Simulation summary

formula & space group & functional & result \\
\hline
monoclinic Ba2SrBeO4 & P2_1/m, No. 11 & r2SCAN+rVV10 & magnetic moment 0.00 μB per formula unit \\
monoclinic P4Te3Se3 & Cm, No. 8 & r2SCAN+rVV10 & total spin moment 0.00 μB/formula unit \\